At the GGA-PBE level, V13Fe8Al9 (R3m) (remark: another spin order may be lower) shows a magnetic moment per formula unit of 2.31 μB.
According to r²SCAN, Y4GaN5 (P2/m) has a magnetic moment per formula unit of 0.00 μB.
According to r²SCAN, MoFe₃Pt₄ (P4/mmm) has a magnetic moment per formula unit of 8.3 μB.
According to HSE, Bi₄Cu₄W₇TeO₃₂ (P1) has a magnetic moment per formula unit of 0.00 μB.
According to r2SCAN+rVV10, lead dibromide (PbBr₂) (P-3m1) has a magnetic moment per formula unit of 0.00 μB.
According to r²SCAN, CsScI₃ (P6₃/mmc) has a magnetic moment per formula unit of 0.00 μB.
According to r²SCAN, Tl₂NiSbO₅ (P1) has a magnetic moment per formula unit of 0.00 μB.
At the HSE level, CaNi₂F₆ (C2/m) (remark: another spin order may be lower) shows a magnetic moment per formula unit of 4.00 μB.
According to r²SCAN, ZrAu₄ (Pnma) has a magnetic moment per formula unit of 0.00 μB.
According to r²SCAN, GeN (Pnnm) has a magnetic moment per formula unit of 0.00 μB.
According to HSE, tellurium pentoxide (Te₂O₅) (P2₁2₁2) has a magnetic moment per formula unit of 0.00 μB.
At the r²SCAN level, KSc(SO4)2 (P-3) shows a magnetic moment per formula unit of 0.00 μB.
According to r²SCAN, W₄ReSi₁₀ (Immm) has a magnetic moment per formula unit of 0.00 μB.
At the r²SCAN level, ThTcBN (P4/nmm) (remark: the magnetic order is undecided) shows a magnetic moment per formula unit of 0.45 μB.
At the GGA-PBEsol level, CaLaMn₄As₄ (P4/mmm) (remark: another spin order may be lower) shows a magnetic moment per formula unit of 7.40 μB.
At the PBEsol+U level, Li3UO4 (I4/mmm) (remark: other calculations of this phase find no net moment) shows a magnetic moment per formula unit of 1.00 μB.
At the PBE+U level, half-Heusler TiNiSb shows a magnetic moment per formula unit of 0.00 μB.
According to DFT-LDA, Ti₃Mn₂Fe (P4/mmm) has a magnetic moment per formula unit of 0.00 μB.
According to GGA-PBE, OsPtBe₂ (Fm-3m) has a magnetic moment per formula unit of 0.00 μB.
According to GGA-PBE, Y₆Ir₂Al (Immm) has a magnetic moment per formula unit of 0.00 μB.
According to r2SCAN+U+rVV10, V₃OF₁₁ (P-1) has a magnetic moment per formula unit of 1.00 μB.
According to GGA-PBE, Ni(OH)2 (P-3m1) has a magnetic moment per formula unit of 0.00 μB.
At the HSE level, ordered inverse spinel dimagnesium titanate shows a magnetic moment per formula unit of 0.00 μB.
According to r2SCAN+rVV10, TlMoCl₄ (P-1) has a magnetic moment per formula unit of 0.00 μB.
At the GGA-PBEsol level, LaMnSi (P4/nmm) shows a magnetic moment per formula unit of 1.73 μB.
At the r2SCAN+U level, Rb₂NaNiF₆ (I4/mmm) (remark: the magnetic order is undecided) shows a magnetic moment per formula unit of 1.0 μB.
According to r²SCAN, PtVB₅As₂P₄O₂₆ (P2) has a magnetic moment per formula unit of 0.00 μB.
According to r²SCAN, TcMn3B4 (Cmc21) has a magnetic moment per formula unit of 8.06 μB.
According to r²SCAN, Rb₆Al₃H₄F₁₁ (P-42m) has a magnetic moment per formula unit of 0.00 μB.
According to GGA-PBEsol, FeCo₇ (P4/mmm) has a magnetic moment per formula unit of 13.98 μB.
At the r2SCAN+U+rVV10 level, CuFeIBr₃ (P1) shows a magnetic moment per formula unit of 0.00 μB.
According to r²SCAN, TiCrPd₆ (P4/mmm) has a magnetic moment per formula unit of 0.00 μB.